* La4PdIn12 [Im-3m]: r2SCAN average energy of a set of vacancies 1.12 eV